Simulation summary

1. Mo2RuB2 in Pnnm, dilute-limit Cr incorporation: DFT-r2SCAN (remark: it replaces Mo) dissolution enthalpy under solute-saturated conditions 0.13 eV, ΔV on adding the solute -3.1 Å³ per solute atom, solute magnetic moment 1.7 Bohr magnetons
2. LaNiBN in P4/nmm, dilute-limit Al incorporation: DFT-r2SCAN (remark: it replaces B) dissolution enthalpy under solute-saturated conditions 1.21 eV, ΔV on adding the solute 12.1 Å³ per solute atom
3. rock-salt ZrN in Fm-3m, dilute Ti(Zr) center: DFT-r2SCAN dissolution enthalpy under solute-saturated conditions 0.42 eV, ΔV on adding the solute -4.4 Å³ per solute atom, strongest impurity–vacancy binding energy (vacancy on a neighbouring site) 0.12 eV
4. beta-MoB2 in R-3m, dilute-limit Al incorporation: DFT-r2SCAN (remark: it replaces Mo) dissolution enthalpy under solute-saturated conditions 0.47 eV, ΔV on adding the solute -0.6 Å³ per solute atom
5. ZrTi7N8 in Fm-3m, dilute O(N) center: DFT-r2SCAN dissolution enthalpy under solute-saturated conditions 0.44 eV, ΔV on adding the solute 1.2 Å³ per solute atom
6. Ca3Rh8B6 in Fmmm, dilute-limit Mn incorporation: DFT-r2SCAN (remark: it replaces Ca) dissolution enthalpy under solute-saturated conditions 0.51 eV, ΔV on adding the solute -3.8 Å³ per solute atom, solute magnetic moment 4.5 Bohr magnetons
7. Sr2RhO4 in I4/mmm, dilute Al solute: DFT-r2SCAN (remark: it replaces Rh) dissolution enthalpy under solute-saturated conditions -0.02 eV, ΔV on adding the solute -7.0 Å³ per solute atom
8. CsCl-type FeRh, dilute-limit As incorporation: DFT-r2SCAN (remark: it replaces Fe) dissolution enthalpy under solute-saturated conditions 0.83 eV, ΔV on adding the solute 0.4 Å³ per solute atom
9. Ruddlesden-Popper Sr2IrO4, dilute-limit Co incorporation: DFT-r2SCAN (remark: it replaces Ir) dissolution enthalpy under solute-saturated conditions 0.09 eV, ΔV on adding the solute -6.4 Å³ per solute atom
10. CuAu-type NiPt, dilute-limit Au incorporation: DFT-r2SCAN (remark: it replaces Pt) dissolution enthalpy under solute-saturated conditions 0.36 eV, ΔV on adding the solute 2.4 Å³ per solute atom
11. epsilon-Cu3Sn in Pmmn, dilute-limit Ti incorporation: DFT-r2SCAN (remark: it replaces Cu) dissolution enthalpy under solute-saturated conditions 0.72 eV, ΔV on adding the solute 6.1 Å³ per solute atom
12. HfRhGa in P-62m, dilute As solute: DFT-r2SCAN (remark: it replaces Ga) dissolution enthalpy under solute-saturated conditions 0.65 eV, ΔV on adding the solute 0.0 Å³ per solute atom
13. Ti4GeSi3 in P2_1/m, dilute-limit As incorporation: DFT-r2SCAN (remark: it replaces Ge) dissolution enthalpy under solute-saturated conditions 0.65 eV, ΔV on adding the solute -0.3 Å³ per solute atom